Formula & Symmetry & Method & Result \\
\hline
Ta2W3Sn & Cmmm, No. 65 & r²SCAN & cell volume 206.7 Å³; number of atoms in the cell 12 \\
RbAu & P63/mmc & r²SCAN & cell volume (4 atoms) 149.8 Å³ \\
Ti5Ir6Al & Immm, No. 71 & r²SCAN & cell volume (Z = 2) 350.9 Å³ \\
TaVO5 & Pm, No. 6 & PET-OMAD-S (machine-learned potential) & cell volume (7 atoms) 86.55 Å³ \\
MnCo2Ni2Pt3 & Cm, No. 8 & GGA-PBEsol & cell volume 202.0 Å³; number of formula units Z 2 \\
SrW2O6 & C2/m & r2SCAN+U & cell volume 259.0 Å³; number of formula units Z 2 \\
B1 magnesia & - & WC & cell volume 76.41 Å³; number of formula units Z 4; volume per atom 9.552 Å³ \\
Sr2FeI6 & Fm-3m, No. 225 & GGA-PBE & cell volume (Z = 4) 1303 Å³; volume per atom 36.21 Å³ \\
TlCu3S2 & C2/m & r²SCAN & cell volume (Z = 4) 431.8 Å³; volume per atom 17.99 Å³ \\
SrW2Si2C & P4/mmm, No. 123 & GGA-PBEsol & cell volume 97.29 Å³; number of atoms in the cell 6 \\
Sc4Pd3 & R-3m, No. 166 & r²SCAN & cell volume (hexagonal axes, 21 atoms) 414.1 Å³ \\
yellow-phase cesium tin triiodide & Pnma, No. 62 & r2SCAN+rVV10 & cell volume 866.8 Å³; number of formula units Z 4; volume per atom 43.34 Å³ \\